Crystal  Space group  Method  Result
K3Y3PuSe8  R-3m  r2SCAN+rVV10  Se 4p orbital occupancy per atom 4.8; mean energy of the filled selenium 4p states measured from the valence band edge -1.75 eV
Sc3PdSe  Cmcm  r2SCAN  absorption cross section per unit volume of a small sphere in water from 400 to 700 nm 20 μm²/μm³; absorption cross section per unit volume of a small sphere in water from 700 to 1350 nm 7.0 μm²/μm³
Zn2MnO4  P4322  r2SCAN+U  u_rms of Zn along c at 298 K 0.077 Å; r.m.s. amplitude of thermal vibration of Zn transverse to the c-axis at T = 298 K 0.075 Å; u_rms of Mn along c at 298 K 0.057 Å; r.m.s. amplitude of thermal vibration of Mn transverse to the c-axis at T = 298 K 0.057 Å; u_rms of O along c at 298 K 0.073 Å; r.m.s. amplitude of thermal vibration of O transverse to the c-axis at T = 298 K 0.071 Å
Hf5Sn4  P63/mcm  r2SCAN  bulk elastic modulus 119 GPa